DFT results

Formula & Space group & Case & Functional & Remark & Result \\
\hline
SrMg$_2$S$_3$ & P-3m1 & Mg monovacancy (V$_{\mathrm{Mg}}$), Δμ at the growth limit of lowest defect ΔH$_f$ & r2SCAN with HSE06 band edges & further charges may be stable & formation energy (charge +4, Fermi level at VBM) 0.20 eV; formation energy (charge +3, Fermi level at VBM) 0.40 eV; formation energy (charge +2, Fermi level at VBM) 0.58 eV; formation energy (charge +1, Fermi level at VBM) 1.80 eV; formation energy (charge 0, Fermi level at VBM) 2.41 eV; formation energy (charge -1, Fermi level at VBM) 3.10 eV \\
LiGaSi2O6 & C2/c & O vacancy, site 8f at 0.13 0.26 0.67, in the growth that favours it most & r2SCAN with HSE06 band edges & further charges may be stable; The perfect crystal gains by a distortion that a defect or a carrier set off in another calculation, so it is probably unstable at 0 K, and these numbers are for the undistorted form & formation energy (charge +2, Fermi level at VBM) -5.50 eV; formation energy (charge +1, Fermi level at VBM) -0.96 eV; formation energy (charge 0, Fermi level at VBM) 1.80 eV \\
Pa3Rh3Sb4 & I-43d & Sb vacancy, in the growth that favours it most & r2SCAN with HSE06 band edges & - & formation energy (charge +3, Fermi level at VBM) 1.76 eV; formation energy (charge +2, Fermi level at VBM) 1.54 eV; formation energy (charge +1, Fermi level at VBM) 1.93 eV \\
La(CN2)Cl & P21/m & N vacancy, site 2e at 0.57 0.25 0.84, in equilibrium with the phases into which the crystal would decompose & r2SCAN with HSE06 band edges & - & formation energy (charge +1, Fermi level at VBM) -1.10 eV; formation energy (charge 0, Fermi level at VBM) 2.57 eV; formation energy (charge -2, Fermi level at VBM) 10.37 eV; formation energy (charge -3, Fermi level at VBM) 13.81 eV \\
Cd$_4$ZnS$_5$ & R3m & Cd monovacancy (V$_{\mathrm{Cd}}$), 3a site (0, 0, 0.2), most favorable growth conditions for the defect & r2SCAN with HSE06 band edges & further charges may be stable & formation energy (charge -2, Fermi level at VBM) 4.32 eV \\
M'-YTaO$_4$ & - & native O interstitial (O$_{\mathrm{i}}$), Δμ at the growth limit of lowest defect ΔH$_f$ & r2SCAN with HSE06 band edges & - & formation energy (charge +1, Fermi level at VBM) 1.63 eV; formation energy (charge 0, Fermi level at VBM) 2.55 eV; formation energy (charge -1, Fermi level at VBM) 5.36 eV; formation energy (charge -2, Fermi level at VBM) 7.86 eV \\
HgCd$_2$S$_3$ & Cc & F replacing S (F$_{\mathrm{S}}$), 4a site (0.37, 0.42, 0.12), most favorable growth conditions for the defect & r2SCAN+rVV10 with HSE06 band edges & - & formation energy (charge +1, Fermi level at VBM) -0.17 eV; formation energy (charge -1, Fermi level at VBM) 2.59 eV \\
ReI$_3$ & P2$_1$/m & I monovacancy (V$_{\mathrm{I}}$), Wyckoff 4f, x = 0.15, y = 0.59, z = 0.98, chemical potentials from the competing phases the host would decompose into & r2SCAN+rVV10 with HSE06 band edges & further charges may be stable & formation energy (charge +1, Fermi level at VBM) 0.88 eV; formation energy (charge 0, Fermi level at VBM) 1.59 eV \\
alpha-Si$_3$N$_4$ & P31c & interstitial C (C$_{\mathrm{i}}$), Δμ at the growth limit of lowest defect ΔH$_f$ & r2SCAN with HSE06 band edges & - & formation energy (charge +4, Fermi level at VBM) 2.74 eV; formation energy (charge +3, Fermi level at VBM) 2.94 eV; formation energy (charge +2, Fermi level at VBM) 2.68 eV; formation energy (charge +1, Fermi level at VBM) 4.26 eV; formation energy (charge 0, Fermi level at VBM) 6.49 eV; formation energy (charge -1, Fermi level at VBM) 9.85 eV \\
MgZn$_3$S$_4$ & P-43m & Mg-on-Zn antisite (Mg$_{\mathrm{Zn}}$), Δμ at the growth limit of lowest defect ΔH$_f$ & r2SCAN with HSE06 band edges & - & formation energy (charge 0, Fermi level at VBM) 0.07 eV \\
PtS2 & R-3m & Cr on Pt's site, in the growth that favours it most & r2SCAN+rVV10 with HSE06 band edges & further charges may be stable & formation energy (charge +2, Fermi level at VBM) 1.54 eV; formation energy (charge 0, Fermi level at VBM) 1.08 eV; formation energy (charge -1, Fermi level at VBM) 1.30 eV \\
ThNI & P4/nmm & Nd replacing Th (Nd$_{\mathrm{Th}}$), Δμ at the growth limit of lowest defect ΔH$_f$ & r2SCAN+rVV10 with HSE06 band edges & - & formation energy (charge +3, Fermi level at VBM) -1.05 eV; formation energy (charge +2, Fermi level at VBM) -0.18 eV; formation energy (charge +1, Fermi level at VBM) 1.34 eV; formation energy (charge -1, Fermi level at VBM) 1.80 eV \\